Simulation summary

r²SCAN gives Sr2CuPAs (Cmc21) a cell volume (Z = 4) of 528.0 Å³. GGA-PBE predicts that C49 ZrSi₂ has a conventional cell volume of 201.7 Å³ and a number of formula units Z of 4. LDA gives TiGe (F4̄3m) a conventional cell volume (8 atoms) of 184.1 Å³. r²SCAN predicts that VNi₂Pt (I4/mmm) has a volume of the conventional unit cell (Z = 2) of 97.92 Å³.